Computed values

uzonite (tetraarsenic pentasulfide)
functional: TASK
calculated excess of the least direct gap over the band gap in TASK: 0.24 eV

GaSiP [Imm2]
functional: TASK
calculated excess of the least direct gap over the band gap in TASK: 0.53 eV

Ca5Ga6O14 [Cmc21]
functional: TASK
calculated excess of the least direct gap over the band gap in TASK: 0.00 eV

SmTaO4 [P2/c]
functional: TASK
remark: 4f levels left out
calculated excess of the least direct gap over the band gap in TASK: 0.37 eV

In4Se3S [P63mc]
functional: TASK
calculated excess of the least direct gap over the band gap in TASK: 0.00 eV

HgAg2GeTe4 [I-4]
functional: TASK
calculated excess of the least direct gap over the band gap in TASK: 0.00 eV

wurtzite-stannite CdCu2SiSe4
functional: TASK
calculated excess of the least direct gap over the band gap in TASK: 0.00 eV

platinum(IV) sulfide [R-3m]
functional: TASK
calculated excess of the least direct gap over the band gap in TASK: 0.20 eV